Calculated properties

intermetallic Sc2RuIn2 (I4/mmm), 99Ru Mössbauer spectrum; r2SCAN; Ru Mössbauer isomer shift with respect to ruthenium metal: 0.01 mm/s; signed quadrupole coupling constant (QCC) of Ru: 0.68 mm/s; V_zz(Ru): 8.74 ×10²¹ V/m²; EFG asymmetry parameter η at the Ru site: 0.00
barium silver tin sulfide (BaAg2SnS4) (I222); r2SCAN; formation enthalpy: -0.9 eV/atom
copper indium aluminum sulfide (Cu2InAlS4) (I-42m); r2SCAN; V_zz(Cu): -0.94 ×10²¹ V/m²; EFG asymmetry parameter η at the Cu site: 0.00; magnitude of C_Q(Cu): 5.00 MHz; highest pure quadrupole resonance frequency of copper: 2.50 MHz; V_zz(In): 4.24 ×10²¹ V/m²; EFG asymmetry parameter η at the In site: 0.00
rhodium silicide (Rh2Si) (Pnma), tin atom occupying a silicon lattice site (SnSi), sublattice concentration 1/8; r2SCAN; substitutional energy: 1.7 eV
intermetallic Ag2Au (I4/mmm), keeping the Pd2Au lattice; r²SCAN+SOC; density of states N(E) averaged over approximately E_F ± 0.2 eV: 0.260 states/eV per atom
LaBiO2Se (P21/m), T/K = 600; r2SCAN; κ_L along a: 0.85 W m⁻¹ K⁻¹; κ_ph ∥ b: 2.1 W m⁻¹ K⁻¹; lattice thermal conductivity along [001]: 1.8 W m⁻¹ K⁻¹
lead cadmium plutonium oxide (Pb2CdPuO6) (C2/m); r²SCAN+U; mean Bader atomic volume of lead: 22.2 Å^3; mean Bader atomic volume of cadmium: 14.8 Å^3; mean Bader atomic volume of plutonium: 13.9 Å^3; mean Bader atomic volume of oxygen: 13.8 Å^3
Si0.203B0.456N0.342:H glass (21 at.% H, mass density 2.786 g cm⁻³); r²SCAN+rVV10 (remark: a learned potential made the glass; the glass is under strong stress); average Born effective charge of B: 0.84 e; average Born effective charge of H: -0.21 e; average Born effective charge of N: -2.60 e; average Born effective charge of Si: 2.83 e
Ag2MgSiSe3S (Cm), strontium atom occupying a silver lattice site (SrAg), at the chemical potential limit most favorable to the defect; r²SCAN with HSE06 band edges; defect formation energy at mid-gap: 1.52 eV
AlGaAs2(112) [zincblende (110)] grown on WSe2(0001); r²SCAN+rVV10 with HSE06 band edges; E_v(film) - E_v(substrate): -0.371 eV; E_c(film) - E_c(substrate): -0.0362 eV
intermetallic Ca2La3Sn3 (P63/mcm), neutral lanthanum vacancy (VLa), cell size N_atoms = 32; HSE06; density of states N(E) averaged over approximately E_F ± 0.4 eV: 0.294 states/eV per atom
intermetallic NbNiRuIr (Pmmm); r2SCAN; formation enthalpy: -0.4 eV/atom
Nb3SnB2 (P63/mmc); r2SCAN; ρλ figure of merit along the worst transport axis: 37.4 ×10⁻¹⁶ Ω m²
BaLaCuS3 (Cmcm); PBEsol; calculated minimum direct band gap: 1.441 eV
zinc nickel selenide (Zn4NiSe5) (P1); r2SCAN; ΔE to next VB (same spin): 0.45 eV
intermetallic CoSn (C2/m); r2SCAN; plasma frequency ω_p: 2.29 eV; RMS Fermi velocity: 2.77 ×10⁵ m/s; figure of merit ρ_0λ: 28.4 ×10⁻¹⁶ Ω m²; ħω_p,min: 1.80 eV; maximum plasma energy ħω_p: 2.74 eV; resistivity scaling figure of merit ρλ for the best axis: 21.7 ×10⁻¹⁶ Ω m²
intermetallic CuZn3 (Pmmn); r2SCAN; formation enthalpy: -0.1 eV/atom [expt.: CuZn3 (phase not stated): formation enthalpy = -30.1 kJ/mol, or -0.0781 eV/atom (298 K)]
Au2SbAs (R-3m); r2SCAN; bulk elastic modulus: 102 GPa
CuGe2P3 (Cc), T/K = 300; r2SCAN; κ_L along a: 40 W m⁻¹ K⁻¹; κ_ph ∥ b: 36 W m⁻¹ K⁻¹; lattice thermal conductivity along [001]: 38 W m⁻¹ K⁻¹ [expt.: CuGe2P3 (phase not stated): thermal conductivity = 3.76 W/(m K) (300 K)]
Ca11Mn2N10 (Cm); r2SCAN; saturation magnetization: 0.058 T
barium strontium telluride (BaSr4Te5) (I4/mmm); r²SCAN+rVV10; Pugh's ductility index (B/G): 1.62; longitudinal wave speed c_L: 3.65 km/s; transverse wave speed c_T: 2.12 km/s; average acoustic velocity: 2.36 km/s; characteristic Debye temperature Θ: 208 K; lower limit of lattice thermal conductivity: 0.39 W m⁻¹ K⁻¹
YbRu2Ge2 (I4/mmm); r2SCAN; Yb 5d projected DOS at the Fermi level (states/eV per Yb atom): 0.37; Yb 4f projected DOS at the Fermi level (states/eV per Yb atom): 3.29; Ru 4d projected DOS at the Fermi level (states/eV per Ru atom): 0.73; Ge 4s projected DOS at the Fermi level (states/eV per Ge atom): 0.030; Ge 4p projected DOS at the Fermi level (states/eV per Ge atom): 0.18
LiBaNiF6 (Cc); HSE06; calculated E_g^dir: 3.28 eV
francium silver neptunium selenide (FrAgNpSe3) (Cmcm); r²SCAN+rVV10; centre of gravity of the occupied Se 4p states with respect to the top of the valence band: -1.91 eV
WOTe7Cl5 (Pcca); r²SCAN+rVV10; cell volume per atom: 30 Å^3/atom
indium sulfide (In2S5) (Cc); r²SCAN+rVV10; E(VB) − E(VB−1): 0.00 eV
KCeMgBr6 (P-31c); r²SCAN+U; E_above_hull: 31 meV atom⁻¹; mass density: 3.50 g/cm³
bismuth nickel oxide (Bi2NiO6) (P42/mnm); HSE06; calculated E_g^dir: 0.60 eV
barium niobium oxide (Ba4Nb25O40) (P2/m), wavelength: 633, thickness: 10; PBEsol, for the best-conducting or the mean polarisation (remark: above a zero of ε1 at 0.63 eV that is too damped to count); lowest plasmon energy for the electric field along the most conductive direction or averaged over directions: 12.51 eV
intermetallic Fe2Co (P-3m1); HSE06; lowest optical-branch frequency at the BZ center (negative for an imaginary mode): 176.1 1/cm
titanium tantalum oxide (TiTa3O6) (R-3), T/K = 600; r²SCAN+U; phonon frequency below which 50% of the heat is carried for a grain size of 100 nm: 62 1/cm; phonon frequency below which 90% of the heat is carried for a grain size of 100 nm: 165 1/cm
Ca8AgN4 (I4/m); r2SCAN; shear modulus G: 23.0 GPa; Young modulus: 59.9 GPa; Poisson's ratio ν: 0.30; mass density: 2.88 g/cm³; bulk modulus B: 49.2 GPa; universal elastic anisotropy (A_U): 1.7